{"compound": "Y3ZrP4", "space_group": "Cmmm", "method": "r2SCAN", "number of electrons in occupied 4d states per Y atom": 2.0, "number of electrons in occupied 4d states per Zr atom": 2.8, "number of electrons in occupied 3p states per P atom": 3.9, "occupied P 3p band centre relative to EF [eV]": -3.12}
{"compound": "La3Rh7Pt2", "space_group": "R-3m", "method": "r2SCAN", "number of electrons in occupied 5d states per La atom": 2.1, "occupied La 5d band centre relative to EF [eV]": -2.56, "number of electrons in occupied 4f states per La atom": 0.2, "occupied La 4f band centre relative to EF [eV]": -1.74, "number of electrons in occupied 4d states per Rh atom": 8.2, "occupied Rh 4d band centre relative to EF [eV]": -2.30}
{"compound": "BaCuSn4", "space_group": "Cmcm", "method": "r2SCAN", "number of electrons in occupied 5p states per Ba atom": 6.0, "occupied Ba 5p band centre relative to EF [eV]": -13.97, "number of electrons in occupied 3d states per Cu atom": 9.7, "occupied Cu 3d band centre relative to EF [eV]": -3.63, "number of electrons in occupied 5s states per Sn atom": 1.7, "occupied Sn 5s band centre relative to EF [eV]": -7.00}
{"compound": "GeTa(PO4)3", "space_group": "R3c", "method": "r2SCAN", "number of electrons in occupied 4s states per Ge atom": 0.5, "occupied Ge 4s band center relative to the valence band maximum [eV]": -9.98, "number of electrons in occupied 4p states per Ge atom": 1.0, "occupied Ge 4p band center relative to the valence band maximum [eV]": -6.73, "number of electrons in occupied 5d states per Ta atom": 2.3, "occupied Ta 5d band center relative to the valence band maximum [eV]": -4.80}
{"compound": "Ba2Pd3PtAs4", "space_group": "P-4m2", "method": "r2SCAN", "number of electrons in occupied 4s states per As atom": 1.7, "occupied As 4s band centre relative to EF [eV]": -11.13, "number of electrons in occupied 4p states per As atom": 3.8, "occupied As 4p band centre relative to EF [eV]": -3.46}
{"compound": "Pt4Sn12Bi", "space_group": "Im-3", "method": "r2SCAN", "number of electrons in occupied 5d states per Pt atom": 9.0, "occupied Pt 5d band centre relative to EF [eV]": -3.74, "number of electrons in occupied 5s states per Sn atom": 1.6, "occupied Sn 5s band centre relative to EF [eV]": -7.00, "number of electrons in occupied 5p states per Sn atom": 2.4, "occupied Sn 5p band centre relative to EF [eV]": -3.01}
{"compound": "HfRhIn5", "space_group": "P4/mmm", "method": "r2SCAN", "number of electrons in occupied 5p states per In atom": 2.0, "occupied In 5p band centre relative to EF [eV]": -3.90}
{"compound": "C15H9NO2", "space_group": "P-1", "method": "r2SCAN+rVV10", "number of electrons in occupied 2p states per C atom": 2.7, "occupied C 2p band center relative to the valence band maximum [eV]": -4.85, "number of electrons in occupied 1s states per H atom": 0.7, "occupied H 1s band center relative to the valence band maximum [eV]": -5.63, "number of electrons in occupied 2p states per O atom": 4.5, "occupied O 2p band center relative to the valence band maximum [eV]": -3.93}
{"compound": "IrSn2", "space_group": "Fm-3m", "method": "r2SCAN", "number of electrons in occupied 5d states per Ir atom": 8.3, "occupied Ir 5d band centre relative to EF [eV]": -2.72, "number of electrons in occupied 5s states per Sn atom": 1.4, "occupied Sn 5s band centre relative to EF [eV]": -7.76, "number of electrons in occupied 5p states per Sn atom": 2.5, "occupied Sn 5p band centre relative to EF [eV]": -3.82}
{"compound": "BaCoZnGa2", "space_group": "P4/mmm", "method": "r2SCAN", "number of electrons in occupied 4s states per Ga atom": 1.4, "occupied Ga 4s band centre relative to EF [eV]": -6.20, "number of electrons in occupied 4p states per Ga atom": 2.5, "occupied Ga 4p band centre relative to EF [eV]": -2.67}
{"compound": "Hf3NbAl2C2", "space_group": "P3m1", "method": "r2SCAN", "number of electrons in occupied 2p states per C atom": 3.2, "occupied C 2p band centre relative to EF [eV]": -3.68}
{"compound": "Y2InN", "space_group": "P63/mmc", "method": "r2SCAN", "number of electrons in occupied 2p states per N atom": 4.1, "occupied N 2p band centre relative to EF [eV]": -3.62}
{"compound": "La3Pt2P4", "space_group": "C2/m", "method": "r2SCAN", "number of electrons in occupied 5d states per La atom": 2.1, "occupied La 5d band centre relative to EF [eV]": -3.09, "number of electrons in occupied 4f states per La atom": 0.2, "occupied La 4f band centre relative to EF [eV]": -2.43, "number of electrons in occupied 5d states per Pt atom": 8.9, "occupied Pt 5d band centre relative to EF [eV]": -4.22}
{"compound": "HfTa2Ga4", "space_group": "I4/mmm", "method": "r2SCAN", "number of electrons in occupied 5d states per Hf atom": 3.0, "occupied Hf 5d band centre relative to EF [eV]": -2.26, "number of electrons in occupied 5d states per Ta atom": 4.2, "occupied Ta 5d band centre relative to EF [eV]": -2.55, "number of electrons in occupied 4s states per Ga atom": 1.0, "occupied Ga 4s band centre relative to EF [eV]": -7.53}
{"compound": "La2Pt3InSn4", "space_group": "P-4m2", "method": "r2SCAN", "number of electrons in occupied 5d states per La atom": 2.1, "occupied La 5d band centre relative to EF [eV]": -2.46, "number of electrons in occupied 4f states per La atom": 0.2, "occupied La 4f band centre relative to EF [eV]": -1.64, "number of electrons in occupied 5d states per Pt atom": 9.1, "occupied Pt 5d band centre relative to EF [eV]": -3.60}
{"compound": "Ca2NiPd3Ge4", "space_group": "P-4m2", "method": "r2SCAN", "number of electrons in occupied 4p states per Ge atom": 3.1, "occupied Ge 4p band centre relative to EF [eV]": -3.27}
{"compound": "tetragonal spinel NiCr2O4", "method": "r2SCAN+U", "number of electrons in occupied 3d states per Ni atom": 8.1, "occupied Ni 3d band center relative to the valence band maximum [eV]": -3.85, "number of electrons in occupied 3d states per Cr atom": 4.1, "occupied Cr 3d band center relative to the valence band maximum [eV]": -2.52, "number of electrons in occupied 2p states per O atom": 5.1, "occupied O 2p band center relative to the valence band maximum [eV]": -4.12}
{"compound": "Ag6InSb", "space_group": "Pmm2", "method": "r2SCAN", "number of electrons in occupied 5s states per Sb atom": 1.8, "occupied Sb 5s band centre relative to EF [eV]": -9.48, "number of electrons in occupied 5p states per Sb atom": 3.9, "occupied Sb 5p band centre relative to EF [eV]": -3.56}
{"compound": "Ba3O2Br2", "space_group": "C2/m", "method": "r2SCAN+rVV10", "number of electrons in occupied 5p states per Ba atom": 6.0, "occupied Ba 5p band center relative to the valence band maximum [eV]": -11.25, "number of electrons in occupied 2p states per O atom": 5.5, "occupied O 2p band center relative to the valence band maximum [eV]": -0.86, "number of electrons in occupied 4p states per Br atom": 5.8, "occupied Br 4p band center relative to the valence band maximum [eV]": -2.85}
{"compound": "Sc6SbAs5", "space_group": "C2/m", "method": "r2SCAN", "number of electrons in occupied 3d states per Sc atom": 1.8, "number of electrons in occupied 5s states per Sb atom": 1.6, "occupied Sb 5s band centre relative to EF [eV]": -9.33, "number of electrons in occupied 5p states per Sb atom": 4.0, "occupied Sb 5p band centre relative to EF [eV]": -2.37, "number of electrons in occupied 4s states per As atom": 1.6}
{"compound": "Ca6Pt5Au", "space_group": "Immm", "method": "r2SCAN", "number of electrons in occupied 5d states per Pt atom": 9.5, "occupied Pt 5d band centre relative to EF [eV]": -2.63, "number of electrons in occupied 5d states per Au atom": 9.8, "occupied Au 5d band centre relative to EF [eV]": -4.77}
{"compound": "Ho2HgO4", "space_group": "C2/m", "method": "r2SCAN", "number of electrons in occupied 5d states per Ho atom": 1.2, "occupied Ho 5d band center relative to the valence band maximum [eV]": -2.36, "number of electrons in occupied 5d states per Hg atom": 9.6, "occupied Hg 5d band center relative to the valence band maximum [eV]": -6.04, "number of electrons in occupied 2p states per O atom": 5.0, "occupied O 2p band center relative to the valence band maximum [eV]": -1.73}
{"compound": "Cs2CuNbS4", "space_group": "Fddd", "method": "r2SCAN+rVV10", "number of electrons in occupied 5p states per Cs atom": 6.0, "occupied Cs 5p band center relative to the valence band maximum [eV]": -8.19, "number of electrons in occupied 3d states per Cu atom": 9.6, "occupied Cu 3d band center relative to the valence band maximum [eV]": -2.03, "number of electrons in occupied 4d states per Nb atom": 4.0, "number of electrons in occupied 3p states per S atom": 4.8}
{"compound": "Ti6Ru5Ga", "space_group": "Immm", "method": "r2SCAN", "number of electrons in occupied 4p states per Ga atom": 2.7, "occupied Ga 4p band centre relative to EF [eV]": -3.38}